Calculated properties

With DFT (r2SCAN), we obtain for BiGd3Pb4O14 in R-3m, no. 166 a hole effective density of states (Nv) at room temperature of 7.5e+19 cm^-3, a ΔE to next VB (same spin) of 0.00 eV and an energy spacing ΔE between the α- and β-spin valence-band tops of 0.06 eV.

Calculations on RbGd(SeO4)2 in C2/m with DFT (r2SCAN) yield a hole effective density of states (Nv) at room temperature of 8.6e+20 cm^-3, a ΔE to next VB (same spin) of 0.00 eV and an energy spacing ΔE between the α- and β-spin valence-band tops of 0.02 eV.

With r2SCAN+U, we obtain for Ce2Na2Cl7 in Imm2, no. 44 a hole effective density of states (Nv) at room temperature of 1.3e+21 cm^-3 and a ΔE to next VB (same spin) of 1.01 eV.

With r2SCAN+U, we obtain for ZrCrO4 in P1, no. 1 a hole effective density of states (Nv) at room temperature of 3.1e+20 cm^-3, a ΔE to next VB (same spin) of 0.02 eV and an energy spacing ΔE between the α- and β-spin valence-band tops of 0.92 eV.